First-principles data

[DFT-r2SCAN] monoclinic Li₃ReO₄ in P2/c, no. 13: electron mass (at 6° from the normal to the ab plane) = 1.4 m_e, electron mass (along b) = 3.0 m_e, electron mass (at 6° from a) = 3.4 m_e
[r2SCAN+rVV10] monoclinic C₁₈H₁₄N₄S₃ in C2/c, no. 15: electron mass (along c) = 5.8 m_e, electron mass (normal to the bc plane) = 21 m_e, electron mass (along b) = 22 m_e
[r2SCAN+U+rVV10] tetragonal MnSn₂Cl₆ in P4₂/mnm, no. 136: electron mass (in the ab plane) = 1.3 m_e, electron mass (along c) = 1.1 m_e
[r2SCAN+rVV10] monoclinic Ca₃Pm₂UAs₆ in C2/m, no. 12: electron mass (along b) = 9.8 m_e, electron mass (at 6° from a) = 12 m_e, electron mass (at 6° from the normal to the ab plane) = 15 m_e
[DFT-r2SCAN] monoclinic Ag₆OF₄ in Cc, no. 9: electron mass (at 9° from the normal to the ab plane) = 0.58 m_e, electron mass (along b) = 0.63 m_e, electron mass (at 9° from a) = 1.2 m_e
[r2SCAN+U] MgV2O4 in P1: electron mass (at 4° from b) = 7.3 m_e, electron mass (at 10° from the normal to the bc plane) = 33 m_e
[DFT-r2SCAN] monoclinic Sr₂PaVS₆ in P2₁/c, no. 14: electron mass (at 8° from c) = 4.0 m_e, electron mass (at 8° from the normal to the bc plane) = 5.3 m_e, electron mass (along b) = 6.0 m_e
[DFT-r2SCAN] monoclinic SrBiO(BO₃) in C2/m, no. 12: electron mass (at 3° from the normal to the ab plane) = 0.43 m_e, electron mass (along b) = 1.1 m_e, electron mass (at 3° from a) = 1.9 m_e
[DFT-r2SCAN] orthorhombic SrYGa in Pnma, no. 62: electron mass (along b) = 0.17 m_e, electron mass (along c) = 0.52 m_e, electron mass (along a) = 0.71 m_e
[DFT-r2SCAN] hexagonal MgCuP in P6₃mc, no. 186: electron mass (in the ab plane) = 0.45 m_e, electron mass (along c) = 0.25 m_e
[r2SCAN+U] tetragonal BaFe₄Sb₂O₁₂ in I4/m, no. 87: electron mass (in the ab plane) = 47 m_e, electron mass (along c) = 3.3 m_e
[r2SCAN+U] monoclinic UMo₅O₁₆: electron mass (along b) = 26 m_e
[r2SCAN+rVV10] trigonal calcium perrhenate in P3̄m1, no. 164: electron mass (in the ab plane) = 1.9 m_e, electron mass (along c) = 2.6 m_e
[r2SCAN+rVV10] K2ICl in R-3m: electron mass (in the ab plane) = 0.43 m_e, electron mass (along c) = 0.37 m_e
[r2SCAN+U] SrCrAsO6 in P312: electron mass (in the ab plane) = 5.5 m_e, electron mass (along c) = 5.9 m_e
[DFT-r2SCAN] tetragonal iron trigallide in P4₂/mnm, no. 136: electron mass (in the ab plane) = 1.7 m_e, electron mass (along c) = 0.99 m_e